Calculated properties

Fe1 O6 Sr2 V1 (space group P4/mmm) by r²SCAN+U => states at the Fermi level per eV per atom of its element (Sr 4d) 0.002, states at the Fermi level per eV per atom of its element (Fe 3d) 0.17, states at the Fermi level per eV per atom of its element (V 3d) 0.31, states at the Fermi level per eV per atom of its element (O 2p) 0.089
Pa3 Rb1 S6 (space group P2₁/m) by r²SCAN+rVV10 => states at the Fermi level per eV per atom of its element (Pa 6d) 0.23, states at the Fermi level per eV per atom of its element (Pa 5f) 1.55, states at the Fermi level per eV per atom of its element (S 3p) 0.033
C1 I1 Y1 (space group C2/m) by r²SCAN+rVV10 => states at the Fermi level per eV per atom of its element (Y 4d) 0.59, states at the Fermi level per eV per atom of its element (C 2p) 0.30, states at the Fermi level per eV per atom of its element (I 5p) 0.068
Ir1 Mg1 Rh1 Zn1 (space group F-43m) by r²SCAN => states at the Fermi level per eV per atom of its element (Rh 4d) 0.84, states at the Fermi level per eV per atom of its element (Ir 5d) 0.87, states at the Fermi level per eV per atom of its element (Zn 3d) 0.032
Al1 Au1 Ca4 (space group P2₁/m) by r²SCAN => states at the Fermi level per eV per atom of its element (Ca 3d) 0.50, states at the Fermi level per eV per atom of its element (Au 5d) 0.032, states at the Fermi level per eV per atom of its element (Al 3p) 1.06
C₂₄H₂₄Cl₆Sb (space group P-1) by r²SCAN+rVV10 => states at the Fermi level per eV per atom of its element (C 2p) 0.097, states at the Fermi level per eV per atom of its element (Sb 5s) 0.001, states at the Fermi level per eV per atom of its element (Sb 5p) 0.00, states at the Fermi level per eV per atom of its element (H 1s) 0.004, states at the Fermi level per eV per atom of its element (Cl 3p) 0.001
Ge1 Mn1 Zr1 (space group Pnma) by r²SCAN => states at the Fermi level per eV per atom of its element (Zr 4d) 0.39, states at the Fermi level per eV per atom of its element (Mn 3d) 0.28, states at the Fermi level per eV per atom of its element (Ge 4s) 0.003, states at the Fermi level per eV per atom of its element (Ge 4p) 0.050
Al1 W3 (space group Cmcm) by r²SCAN => states at the Fermi level per eV per atom of its element (W 5d) 0.28, states at the Fermi level per eV per atom of its element (Al 3p) 0.049
Bi1 Pt2 Sr2 (space group C2/c) by r²SCAN+rVV10 => states at the Fermi level per eV per atom of its element (Sr 4d) 0.30, states at the Fermi level per eV per atom of its element (Pt 5d) 0.41, states at the Fermi level per eV per atom of its element (Bi 6s) 0.019, states at the Fermi level per eV per atom of its element (Bi 6p) 0.67
TaNbRhCu (space group Pmmm) by r²SCAN => states at the Fermi level per eV per atom of its element (Ta 5d) 0.82, states at the Fermi level per eV per atom of its element (Nb 4d) 1.04, states at the Fermi level per eV per atom of its element (Rh 4d) 0.52, states at the Fermi level per eV per atom of its element (Cu 3d) 0.17
ordered Ba₀.₂₅Ca₀.₇₅Al₂ (space group P3m1) by r²SCAN => states at the Fermi level per eV per atom of its element (Ba 5d) 0.51, states at the Fermi level per eV per atom of its element (Ca 3d) 0.41, states at the Fermi level per eV per atom of its element (Al 3p) 0.36
Ag1 La1 Pd1 Sn2 (space group I-4m2) by r²SCAN => states at the Fermi level per eV per atom of its element (La 5d) 0.63, states at the Fermi level per eV per atom of its element (La 4f) 0.097, states at the Fermi level per eV per atom of its element (Pd 4d) 0.22, states at the Fermi level per eV per atom of its element (Ag 4d) 0.060, states at the Fermi level per eV per atom of its element (Sn 5s) 0.042, states at the Fermi level per eV per atom of its element (Sn 5p) 0.33
ordered SrCu₂Ge₁.₅Si₀.₅ (space group P-4m2) by r²SCAN => states at the Fermi level per eV per atom of its element (Sr 4d) 0.35, states at the Fermi level per eV per atom of its element (Cu 3d) 0.14, states at the Fermi level per eV per atom of its element (Ge 4s) 0.050, states at the Fermi level per eV per atom of its element (Ge 4p) 0.51, states at the Fermi level per eV per atom of its element (Si 3p) 0.40
Pd3 Si2 Sr3 (space group Pnma) by r²SCAN => states at the Fermi level per eV per atom of its element (Sr 4d) 0.38, states at the Fermi level per eV per atom of its element (Pd 4d) 0.15, states at the Fermi level per eV per atom of its element (Si 3p) 0.44
Co1 S6 Ta3 (space group P6₃22) by r²SCAN => states at the Fermi level per eV per atom of its element (Co 3d) 0.38, states at the Fermi level per eV per atom of its element (Ta 5d) 0.65, states at the Fermi level per eV per atom of its element (S 3p) 0.11
PdPt7Bi2As2 (space group I4/mmm) by r²SCAN => states at the Fermi level per eV per atom of its element (Pd 4d) 0.98, states at the Fermi level per eV per atom of its element (Pt 5d) 0.45, states at the Fermi level per eV per atom of its element (Bi 6s) 0.048, states at the Fermi level per eV per atom of its element (Bi 6p) 0.44, states at the Fermi level per eV per atom of its element (As 4s) 0.044, states at the Fermi level per eV per atom of its element (As 4p) 0.36